DFT results

Compound, Symmetry, System, Theory, Result
TiC(100) with a ScPt(110) overlayer, -, -, r²SCAN+rVV10, interfacial work of separation 2.36 J/m²; shortest interatomic distance across the interface 2.10 Å; work function of ScPt minus that of TiC -0.956 eV
tetragonal lead zirconium titanium nitride (Pb2ZrTiN4), "P4mm, #99", -, HSE06 hybrid DFT, calculated electronic band gap 1.1 eV
orthorhombic tungsten(IV) telluride (WTe2), "Pmn21, #31", -, rev-vdW-DF2, magnetization M 0.0 Bohr magnetons per atom
monoclinic Ca7NbSi2N9 (111), "P21/m, #11", N termination above 5 Ca, r2SCAN meta-GGA, surface energy γ 1.1 J/m²
Pd5GaTe, P4/mmm, -, r2SCAN meta-GGA, Pd 4d projected DOS at the Fermi level (states/eV per Pd atom) 0.36; Ga 4s projected DOS at the Fermi level (states/eV per Ga atom) 0.031; Ga 4p projected DOS at the Fermi level (states/eV per Ga atom) 0.43; Te 5s projected DOS at the Fermi level (states/eV per Te atom) 0.10; Te 5p projected DOS at the Fermi level (states/eV per Te atom) 0.56
tetragonal strontium gallium aluminum sulfide (SrGaAlS4), "P4/nbm, #125", -, DFT (PBEsol), incompressibility 39 GPa
CaCN2(11-20) with a PtSe2(0001) overlayer, -, -, r²SCAN+rVV10, shortest interatomic distance across the interface 3.02 Å; interface dipole Δ 0.63 eV
tetragonal intermetallic FeNi9Zn2, "P4/mmm, #123", -2% biaxial strain in the (001) plane, DFT (PBEsol), DOS within ~0.4 eV of EF 1.061 states/eV per atom; spin polarization near EF -30.25 %; largest local magnetic moment (spin contribution) 2.599 μ_B; strain energy per atom 6.746 meV per atom; mean in-plane stress σ∥ (positive = tensile) -5.306 GPa
hexagonal magnesium zinc aluminum germanide (Mg3ZnAl3Ge2), "P-62m, #189", -, r2SCAN meta-GGA, dip position in the reflection spectrum 610 nm; reflectivity at the dip 59 %
orthorhombic diyttrium tritelluride (Y2Te3), "Immm, #71", -, HSE06+D3, calculated electronic band gap 0.9 eV
triclinic (C4H6O2N2)(C2H2O4)·2H2O, "P-1, #2", -, r²SCAN+rVV10 shifted to the HSE06 gap, absorption threshold for vertical transitions at α = 1 μm⁻¹ 5.47 eV; calculated absorption onset relative to the band gap 0.11 eV; absorption threshold for vertical transitions at α = 10 μm⁻¹ 5.69 eV; α_dir(589 nm) 0.00 per μm; ideal solar cell efficiency for a 0.5 μm thick absorber with direct absorption only 0.0 %
triclinic C20H24CdCl2N4O10, "P-1, #2", -, HSE06 hybrid DFT, "calculated smallest direct band-gap energy Eg,dir 2.79 eV; calculated band gap in the presence of spin-orbit coupling 2.74 eV"
PdSnSe2, Pmn21, -, r2SCAN meta-GGA, interband part of Im ε(ω) at a photon energy of 0.5 eV 14; interband part of Im ε(ω) at a photon energy of 0.75 eV 17; interband part of Im ε(ω) at a photon energy of 1 eV 29; interband part of Im ε(ω) at a photon energy of 1.25 eV 28; interband part of Im ε(ω) at a photon energy of 1.5 eV 19; interband part of Im ε(ω) at a photon energy of 2 eV 19
hexagonal intermetallic Pt2Al3, "P63/mmc, #194", -, LAK, volume per atom 17 Å³ per atom
rhombohedral sodium lithium magnesium bromide (Na3Li3MgBr8), "R-3m, #166", -, HSE06 hybrid DFT, "calculated smallest direct band-gap energy Eg,dir 5.69 eV; calculated band gap in the presence of spin-orbit coupling 5.51 eV; calculated minimum direct band gap with spin-orbit coupling 5.51 eV"
SrNiCuZn, R3m, -, r2SCAN meta-GGA, incompressibility 63 GPa